Calculated properties

[DFT-PBEsol] IrHf (Cmmm): unit cell volume (8 atoms) = 136.2 Å³
[DFT-r2SCAN] half-Heusler yttrium platinum bismuthide: volume of the unit cell = 301.5 Å³, number of formula units Z = 4
[MACE-MPA-0 (machine-learned potential)] Sn2Hf (Cmcm): volume of the unit cell (Z = 4) = 270.9 Å³, volume per atom = 22.58 Å³
[DFT-PBE] Ta2ScYO8 (C2): unit-cell volume (24 atoms) = 286.5 Å³
[DFT-r2SCAN] monoclinic gadolinium oxide (C2/m): cell volume (Z = 6) = 433.8 Å³
[DFT-r2SCAN] LiRbBr2 (P4/nmm): cell volume V = 247.5 Å³, number of formula units Z = 2
[DFT-r2SCAN] AlBeCuO3 (R3m): volume of the unit cell (hexagonal axes) = 158.6 Å³, number of formula units Z = 3, volume per atom = 8.810 Å³
[DFT-HSE06] HgRbF3 (Pnma): unit cell volume (Z = 4) = 374.6 Å³, volume per atom = 18.73 Å³